## Ac4AsSe2S (P2/m)
r2SCAN+rVV10 results
states at Fermi level with spin-orbit coupling: 0.40 per eV per atom

## barium indium oxide (BaIn2O4) (P21/c)
r²SCAN results
remark: without LO-TO splitting
highest zone-center phonon: 711 cm⁻¹